Formula	Functional	Smallest cross-interface atomic separation [Å]	Dipole-induced potential shift at the interface [eV]
P-3m1 ZrTe2(0001) on P-3m1 HfSe2(0001)	r²SCAN+rVV10	3.57	-0.124
tetragonal TaAs (103) on an A-type Nd2O3 (0001) substrate	r²SCAN+rVV10	1.89	1.54